At the r2SCAN+rVV10 level, melt-quenched amorphous Si0.27Al0.21Te0.52O1.895 (remark: a learned potential made the glass) shows a harmonic cV at 100 K of 0.201 J/g·K, a harmonic cV at 150 K of 0.290 J/g·K, a harmonic cV at 200 K of 0.361 J/g·K, a harmonic cV at 250 K of 0.417 J/g·K, a harmonic cV at 300 K of 0.461 J/g·K and a harmonic cV at 400 K of 0.523 J/g·K.